Computed values

DFT (r2SCAN) predicts that RbLiSO<sub>4</sub> (No. 14) has a maximum phonon frequency of 1217 1/cm, a frequency of the uppermost LO branch as q → 0 of 1217 1/cm, a DOS-weighted average phonon frequency ω<sub>av</sub> of 450 1/cm, a Debye temperature from the mean phonon frequency of 864 K, a largest gap in the vibrational density of states (VDOS) of 350 1/cm and an E<sub>ZPE</sub> of 83.8 meV per atom.
r²SCAN+U gives KLiMnO<sub>2</sub> (No. 12) a maximum phonon frequency of 630 1/cm, a frequency of the uppermost LO branch as q → 0 of 617 1/cm, a DOS-weighted average phonon frequency ω<sub>av</sub> of 298 1/cm, a Debye temperature from the mean phonon frequency of 572 K, a largest gap in the vibrational density of states (VDOS) of 7 1/cm and an E<sub>ZPE</sub> of 55.5 meV per atom.